{"formula": "cubic antiperovskite Sr3BiN", "xc": "perturbation theory (r²SCAN)", "electronic permittivity, as AMSET was given it": 9.3}
{"formula": "Zn3Ga2Se6", "sg": "R3", "xc": "perturbation theory (r²SCAN)", "electronic permittivity, as AMSET was given it": 6.5}
{"formula": "SrAgP", "sg": "P6_3/mmc, #194", "xc": "perturbation theory (r²SCAN)", "electronic permittivity, as AMSET was given it": 11.0}
{"formula": "ZB InP", "case": "temperature: 300, bands: hse06, carriers: electrons, doping: 19", "xc": "perturbation theory (r²SCAN)", "electronic permittivity, as AMSET was given it": 9.7}
{"formula": "Mg2TeI2", "sg": "R-3m, #166", "xc": "perturbation theory (r²SCAN)", "electronic permittivity, as AMSET was given it": 5.0}
{"formula": "SrH2", "sg": "Fm-3m", "case": "temperature: 300, carriers: holes, doping: 19", "xc": "DFT-r2SCAN", "electronic permittivity, as AMSET was given it": 3.4, "static permittivity, as AMSET was given it": 8.7, "polar phonon's effective energy [meV]": 124, "longitudinal modulus, as AMSET was given it [GPa]": 72}